According to r2SCAN+rVV10, triclinic C15H15NO4S in P-1, #2 has an effective electron mass at 21° to the [101] direction of 5.4 m_e and an electron effective mass at 17° from the b axis of 13 m_e. According to r2SCAN+rVV10, monoclinic Hg2I6In2Pa in C2/m, #12 has an electron effective mass m* along a direction tilted 8° from the reciprocal axis a* of 10 m_e and an effective mass m_n* for electrons 8° away from the c axis of 19 m_e. At the r²SCAN level, trigonal BiNbO6Zr in P-31c, #163 shows a m_e* in the ab plane of 1.1 m_e and an electron effective mass along [001] of 0.65 m_e. According to r2SCAN+rVV10, RbNaSiS3 in P-1 has an effective electron mass at 16° to the [1−1−1] direction of 0.80 m_e, an electron mass 15° off the a-axis of 1.7 m_e and an effective mass of electrons (24° from the normal to the a–c plane) of 3.4 m_e. According to r²SCAN, trigonal BiO6Rb3Sb2 in P-3m1, #164 has a m_e* in the ab plane of 0.39 m_e and an electron effective mass along [001] of 0.61 m_e. At the r2SCAN+rVV10 level, triclinic KRbS3Sn in P-1, #2 shows an effective electron mass at 12° to the [10−1] direction of 0.43 m_e, an effective mass of electrons (19° from the normal to the a–c plane) of 0.51 m_e and an effective electron mass at 9° to the [111] direction of 0.59 m_e. According to r2SCAN+U, monoclinic Fe2O7P2 in P21/c, #14 has an electron effective mass m* along a direction tilted 16° from the reciprocal axis a* of 12 m_e, an effective mass m_n* for electrons 16° away from the c axis of 19 m_e and an electron m* (∥ b) of 21 m_e. According to r2SCAN+U, RbV2MoO8 in P-1 has an electron mass 6° off the a-axis of 0.81 m_e, an effective mass of electrons (6° from the normal to the a–c plane) of 5.0 m_e and an effective mass of electrons at an angle of 2° to the normal of the ab plane of 30 m_e. According to r2SCAN+rVV10, monoclinic I6Pb5S2 in C2/m, #12 has an electron m* (∥ b) of 0.22 m_e and an electron mass parallel to the a-axis of 0.56 m_e. According to r²SCAN, NaLi2RuH5 in Immm has an electron mass parallel to the a-axis of 0.19 m_e and an electron m* (∥ b) of 4.9 m_e. At the r²SCAN level, SrHF in Pnma shows an electron mass parallel to the a-axis of 0.77 m_e, an electron effective mass along [001] of 1.3 m_e and an electron m* (∥ b) of 1.4 m_e. At the r2SCAN+rVV10 level, triclinic C10H18Cl4CuN4 in P-1, #2 shows an electron effective mass at 12° from the b axis of 39 m_e.